First-principles data

IrFe8 in I4/mmm, double counting: fixed, kelvin: 600 by r²SCAN+DMFT at 600 K with a fixed double counting -> proportion of states on the magnetic ions at the poorer edge of the DMFT band gap, defined as 0 if the gap is absent or set by a broad band 0.00 %